Simulation summary

compound & space group & system & theory & remark & result \\
\hline
Sr6AlSb2 & P-62m & (10-10) surface, 22.4 Å film & BLYP & - & work function φ 0.9 eV \\
triclinic C₁₆H₁₂N₂NiO₅ & P1̄ & - & HSE06 hybrid DFT & - & calculated smallest direct gap 3.56 eV \\
tetragonal Ga₂Al & P4/mmm & - & r2SCAN meta-GGA & - & Ga 4s partial density of states at the Fermi level per eV per Ga atom 0.10; Ga 4p partial density of states at the Fermi level per eV per Ga atom 0.35; Al 3p partial density of states at the Fermi level per eV per Al atom 0.15 \\
γ-H₄NBr & P4/nmm & +0.75% uniaxial strain along [100] & PBEsol+D3 & - & lowest zone-centre optic mode frequency (negative when imaginary) 77.88 cm-1 \\
orthorhombic ScNbIr₂Sb₂ & Pmn2₁ & - & HSE06 hybrid DFT & - & calculated energy band gap 1.0 eV \\
tetragonal Fr₃PdH₅ & P4/mbm & - & r2SCAN meta-GGA & - & electron DOS effective mass 1.5 m_0; effective DOS Nc (T = 300 K) 4.6e+19 per cm³; energy of the next conduction band above the lowest one 0.00 eV; effective hole mass 0.68 m_0; m*_DOS,h 0.65 m_0; valence-band effective DOS at 300 K 1.3e+19 per cm³ \\
Fe6Ga2B & P-3m1 & - & r2SCAN meta-GGA & - & bulk modulus B 150 GPa \\
Sr2PdPtBi4 & Amm2 & - & r2SCAN+rVV10 & - & imaginary part of the interband dielectric function at 3 eV 9.8; imaginary part of the interband dielectric function at 5 eV 7.5 \\
tetragonal HfO₂ (100) grown on BeF₂ (101̄0) & - & - & r2SCAN+rVV10 & - & smallest cross-interface atomic separation 1.55 angstrom \\
rhombohedral NaInS₂ & R3̄m & p-type carriers & HSE06+SOC & - & peak τ-scaled power factor σS²/τ at 300 K 43 ×10¹⁰ W/(m K² s); peak τ-scaled power factor σS²/τ at 600 K 84 ×10¹⁰ W/(m K² s); peak τ-scaled power factor σS²/τ at 900 K 110 ×10¹⁰ W/(m K² s) \\
orthorhombic Lu₂WO₆ & P2₁2₁2₁ & Mn substitutional on W & HSE06 hybrid DFT & further charges may be stable & transition level ε(2−/3−) measured from the VBM 4.16 eV; transition level ε(2−/3−) measured down from the CBM 0.81 eV \\
ZrSe₃/SnS₂ bilayer & - & - & r2SCAN+rVV10 & - & adhesion energy 14.1 meV/Å^2; interlayer distance d 3.47 angstrom; interface dipole potential step -0.0654 eV \\